Calculated properties

At the r2SCAN+rVV10 level, Na2SnCl4 in Fmm2 shows an orientation-averaged dn/dp of 64.85 10⁻³ per GPa, a maximum stress-optic coefficient of 86.59 per TPa, a maximum acousto-optical figure of merit n⁶p²/(ρv³) for longitudinal sound waves of 256.60 10⁻¹⁵ s³/kg and a maximum Brillouin figure of merit n⁷p²/(ρv) of 5992 10⁻⁹ m² s/kg.
At the r2SCAN+rVV10 level, NaInCl3 in P-31m shows an orientation-averaged dn/dp of 22.50 10⁻³ per GPa, a maximum acousto-optical figure of merit n⁶p²/(ρv³) for longitudinal sound waves of 17.40 10⁻¹⁵ s³/kg and a maximum Brillouin figure of merit n⁷p²/(ρv) of 276.6 10⁻⁹ m² s/kg.
According to r2SCAN, AgCu2AlGeS5 in Cc has an orientation-averaged dn/dp of -5.25 10⁻³ per GPa, a maximum stress-optic coefficient of 38.86 per TPa, a maximum acousto-optical figure of merit n⁶p²/(ρv³) for longitudinal sound waves of 24.99 10⁻¹⁵ s³/kg and a maximum Brillouin figure of merit n⁷p²/(ρv) of 197.2 10⁻⁹ m² s/kg.